DFT results

We ran r2SCAN+rVV10 with HSE06 band edges on Pr on Cd's site in Cs2CdSn3Se8 [P212121] (in the growth that favours it most) (remark: further charges may be stable) and found that its formation energy with Fermi level at valence band top (charge +1) is 0.14 eV, its formation energy with Fermi level at valence band top (charge 0) is 1.94 eV and its formation energy with Fermi level at valence band top (charge -1) is 3.69 eV.
When O on N's site in Mg3BN3 [P63/mmc] (site 2c at 1/3 2/3 0.25, in the growth that favours it most) is calculated with r2SCAN with HSE06 band edges, the formation energy with Fermi level at valence band top (charge +1) is -1.74 eV.
We ran r2SCAN+rVV10 with HSE06 band edges on the S self-interstitial in PSScSe₃ [P1̄, No. 2] (in the growth limit that most favours this defect) (remark: further charges may be stable) and found that its formation energy with Fermi level at valence band top (charge 0) is 1.19 eV.
We ran r2SCAN+rVV10 with HSE06 band edges on substitutional Mg on the Sb site in rhombohedral I₃Sb (atomic chemical potentials pinned by the products of host decomposition) (remark: further charges may be stable) and found that its formation energy with Fermi level at valence band top (charge -1) is 1.30 eV.
We ran r2SCAN with HSE06 band edges on substitutional Cl on the S site in Au₃S₃Sb [R3c, No. 161] (in the growth limit that most favours this defect) and found that its formation energy with Fermi level at valence band top (charge +1) is 0.34 eV, its formation energy with Fermi level at valence band top (charge 0) is 1.60 eV and its formation energy with Fermi level at valence band top (charge -1) is 3.32 eV.
We ran r2SCAN+rVV10 with HSE06 band edges on the Te self-interstitial in Sb₃ScTe₆ [R3̄m, No. 166] (in the growth limit that most favours this defect) and found that its formation energy with Fermi level at valence band top (charge +3) is 1.52 eV, its formation energy with Fermi level at valence band top (charge +2) is 1.40 eV, its formation energy with Fermi level at valence band top (charge +1) is 1.72 eV, its formation energy with Fermi level at valence band top (charge 0) is 1.81 eV and its formation energy with Fermi level at valence band top (charge -2) is 4.08 eV.
We ran r2SCAN with HSE06 band edges on substitutional C on the O site in KO₂Sc [R3̄m, No. 166] (in the growth limit that most favours this defect) (remark: further charges may be stable) and found that its formation energy with Fermi level at valence band top (charge +4) is -4.56 eV, its formation energy with Fermi level at valence band top (charge +3) is -2.24 eV, its formation energy with Fermi level at valence band top (charge +2) is 0.37 eV, its formation energy with Fermi level at valence band top (charge +1) is 2.46 eV, its formation energy with Fermi level at valence band top (charge 0) is 4.50 eV and its formation energy with Fermi level at valence band top (charge -1) is 7.74 eV.
When C on O's site in anhydrite (CaSO4) [Cmcm] (site 8f at 0 0.2 0.58, in the growth that favours it most) is calculated with r2SCAN with HSE06 band edges, the formation energy with Fermi level at valence band top (charge +2) is 0.48 eV, the formation energy with Fermi level at valence band top (charge +1) is 2.01 eV, the formation energy with Fermi level at valence band top (charge 0) is 5.01 eV, the formation energy with Fermi level at valence band top (charge -1) is 9.82 eV and the formation energy with Fermi level at valence band top (charge -2) is 15.55 eV.
When substitutional As on the Se site in Se₂Si [I4̄2d, No. 122] (in the growth limit that most favours this defect) is calculated with r2SCAN+rVV10 with HSE06 band edges, the formation energy with Fermi level at valence band top (charge +1) is 0.74 eV, the formation energy with Fermi level at valence band top (charge 0) is 1.04 eV and the formation energy with Fermi level at valence band top (charge -1) is 2.58 eV.
We ran r2SCAN+rVV10 with HSE06 band edges on substitutional Ag on the Cd site in CdCl₃Rb [Pnma, No. 62] (in the growth limit that most favours this defect) and found that its formation energy with Fermi level at valence band top (charge +1) is -0.13 eV, its formation energy with Fermi level at valence band top (charge 0) is 0.71 eV and its formation energy with Fermi level at valence band top (charge -1) is 2.84 eV.
We ran r2SCAN with HSE06 band edges on Eu on Ag's site in AgAlO2 [P63/mmc] (in equilibrium with the phases into which the crystal would decompose) (remark: further charges may be stable) and found that its formation energy with Fermi level at valence band top (charge +2) is 1.77 eV, its formation energy with Fermi level at valence band top (charge +1) is 2.97 eV and its formation energy with Fermi level at valence band top (charge 0) is 5.70 eV.
We ran r2SCAN with HSE06 band edges on O on the Se site in Ag₅O₄PSe [P4/nmm, No. 129] (in the growth limit that most favours this defect) and found that its formation energy with Fermi level at valence band top (charge 0) is 1.68 eV, its formation energy with Fermi level at valence band top (charge -1) is 2.91 eV and its formation energy with Fermi level at valence band top (charge -2) is 4.54 eV.
When S on the Hg site in ordered Hg₀.₇₅Zn₀.₂₅S [P4̄3m, No. 215] (in the growth limit that most favours this defect) is calculated with r2SCAN+rVV10 with HSE06 band edges, the formation energy with Fermi level at valence band top (charge -2) is 4.01 eV.
When substitutional N on the Se site in sulvanite-type Cu₃Se₄V (in the growth limit that most favours this defect) is calculated with r2SCAN with HSE06 band edges (remark: further charges may be stable), the formation energy with Fermi level at valence band top (charge 0) is 2.49 eV and the formation energy with Fermi level at valence band top (charge -1) is 2.77 eV.
When the Ti self-interstitial in orthorhombic O₅TiY₂ [Pnma, No. 62] (in the growth limit that most favours this defect) is calculated with r2SCAN with HSE06 band edges (remark: further charges may be stable), the formation energy with Fermi level at valence band top (charge +4) is -11.09 eV, the formation energy with Fermi level at valence band top (charge +3) is -8.54 eV, the formation energy with Fermi level at valence band top (charge +2) is -5.32 eV and the formation energy with Fermi level at valence band top (charge 0) is 3.35 eV.
When Al on Si's site in tetragonal SiS2 [I-42d] (in the growth that favours it most) is calculated with r2SCAN with HSE06 band edges (remark: further charges may be stable), the formation energy with Fermi level at valence band top (charge +2) is 1.25 eV, the formation energy with Fermi level at valence band top (charge +1) is 1.35 eV, the formation energy with Fermi level at valence band top (charge 0) is 1.18 eV and the formation energy with Fermi level at valence band top (charge -1) is 2.12 eV.
We ran r2SCAN+rVV10 with HSE06 band edges on substitutional F on the S site in CdSTe₄Zn₄ [Imm2, No. 44] (in the growth limit that most favours this defect) and found that its formation energy with Fermi level at valence band top (charge +1) is 0.28 eV, its formation energy with Fermi level at valence band top (charge 0) is 1.62 eV and its formation energy with Fermi level at valence band top (charge -1) is 2.55 eV.
When substitutional Mg on the Na site in BeNa₂O₄Si [P2₁/c, No. 14] (4e site at (0.0, 0.21, 0.11), most favorable growth conditions for the defect) is calculated with r2SCAN with HSE06 band edges (remark: further charges may be stable), the formation energy with Fermi level at valence band top (charge +1) is -3.69 eV and the formation energy with Fermi level at valence band top (charge -1) is 9.75 eV.
We ran r2SCAN+rVV10 with HSE06 band edges on substitutional Al on the Sn site in CdP₂Sn chalcopyrite (in the growth limit that most favours this defect) and found that its formation energy with Fermi level at valence band top (charge +1) is 1.17 eV, its formation energy with Fermi level at valence band top (charge 0) is 0.89 eV and its formation energy with Fermi level at valence band top (charge -1) is 0.92 eV.
We ran r2SCAN with HSE06 band edges on Cl on Se's site in BiRuSe [P21/c] (in the growth that favours it most) (remark: further charges may be stable) and found that its formation energy with Fermi level at valence band top (charge +1) is 0.89 eV and its formation energy with Fermi level at valence band top (charge 0) is 1.83 eV.
When an O monovacancy in BNa₂O₃Rb [Pmmn, No. 59] (Wyckoff position 4f (0.54, 0.25, 0.66), growth conditions most favorable for the defect) is calculated with r2SCAN with HSE06 band edges (remark: further charges may be stable), the formation energy with Fermi level at valence band top (charge +2) is -2.98 eV, the formation energy with Fermi level at valence band top (charge +1) is -1.23 eV and the formation energy with Fermi level at valence band top (charge 0) is 1.50 eV.
When interstitial H in As₄Ga₄SZn [R3m, No. 160] (in the growth limit that most favours this defect) is calculated with r2SCAN with HSE06 band edges, the formation energy with Fermi level at valence band top (charge +1) is 1.29 eV and the formation energy with Fermi level at valence band top (charge -1) is 2.69 eV.
When Zn on Ag's site in AgZnAlF6 [P-31c] (in the growth that favours it most) is calculated with r2SCAN with HSE06 band edges, the formation energy with Fermi level at valence band top (charge +1) is -0.15 eV, the formation energy with Fermi level at valence band top (charge 0) is 3.49 eV and the formation energy with Fermi level at valence band top (charge -1) is 7.74 eV.
We ran r2SCAN+rVV10 with HSE06 band edges on F on S's site in 2H-SnS2 [P-3m1] (in the growth that favours it most) (remark: further charges may be stable) and found that its formation energy with Fermi level at valence band top (charge +1) is -0.99 eV and its formation energy with Fermi level at valence band top (charge -1) is 3.22 eV.